Computed values

When WRu in #221 is calculated with HSE06 hybrid DFT, the unit-cell volume is 29.88 Å³ and the number of atoms in the cell is 2.
We ran r2SCAN meta-GGA on K$_{2}$RaF$_{4}$ in #141 and found that its unit-cell volume is 565.6 Å³ and its number of formula units Z is 4.
When Pd4Nd8PbBa3O20 in Pc is calculated with r2SCAN meta-GGA, the conventional cell volume is 1084 Å³, the number of atoms in the cell is 72 and the volume per atom is 15.06 Å³.
We ran BEEF-vdW on RbPb$_{2}$Br$_{5}$ in #140 and found that its cell volume is 1151 Å³ and its number of formula units Z is 4.
We ran r²SCAN+rVV10 on Ba$_{2}$ZnWO$_{6}$ in #164 and found that its unit cell volume (Z = 3) is 408.3 Å³.
When Na5InO4 in P2/m is calculated with r²SCAN+rVV10, the conventional cell volume (Z = 1) is 127.2 Å³.
We ran PET-OMat-S (machine-learned potential) on Mg$_{5}$ZnO$_{6}$ in #10 and found that its unit cell volume (Z = 1) is 116.8 Å³.
When TiNb$_{3}$Ga$_{4}$ in #25 is calculated with r2SCAN meta-GGA, the volume of the conventional unit cell is 131.1 Å³, the number of formula units Z is 1 and the volume per atom is 16.39 Å³.